r2SCAN predicts that K$_{7}$Cu$_{3}$O$_{8}$ (P$\bar{1}$) has a K 3p orbital occupancy per atom of 5.9, a mean energy of the filled potassium 3p states measured from the valence band edge of -12.83 eV, a Cu 3d orbital occupancy per atom of 9.0, a mean energy of the filled copper 3d states measured from the valence band edge of -3.07 eV, an O 2p orbital occupancy per atom of 5.1 and a mean energy of the filled oxygen 2p states measured from the valence band edge of -1.87 eV.

r2SCAN predicts that amorphous Co60Fe19B16Si5 (remark: a learned potential made the glass) has a harmonic heat capacity at 500 K of 0.481 kJ/(kg K) and a harmonic heat capacity at 600 K of 0.489 kJ/(kg K).

PBEsol+SOC gives ScZr$_{2}$Ag$_{3}$Al$_{3}$ (Amm2) a volume per atom of 18.3 Å³/atom.

In the lab, GaN (hexagonal, P63mc) shows a band gap of 3.45 eV. HSE06+D3 predicts that rock-salt gallium mononitride has a calculated energy band gap of 2.15 eV.

r²SCAN+rVV10 gives K$_{2}$CoS$_{2}$ (Ibam) a C11 of 47.0 GPa, a C12 of 23.5 GPa, a C13 of 20.3 GPa, a C22 of 58.6 GPa, a C23 of 13.0 GPa and a C33 of 66.2 GPa.

HSE06 predicts that C on Si's site in amorphous ZrSiO4 (remark: this method failed its lab check; a learned potential made the glass; the carrier often lies away from the defect) has a CTL standard deviation across sites, (+1/0), relative to E$_{VBM}$ of 0.23 eV, a CTL standard deviation across sites, (0/-1), relative to E$_{VBM}$ of 0.20 eV and a CTL standard deviation across sites, (-1/-2), relative to E$_{VBM}$ of 0.83 eV.

HSE06 gives CsPdPu$_{2}$S$_{4}$ (Cmcm) a calculated energy band gap of 0.00 eV.

HSE06 gives HgZnS2 (I-42d) (at 4.5 GPa) (remark: without LO-TO splitting) an ω$_{max}$(Γ) of 346 cm^-1.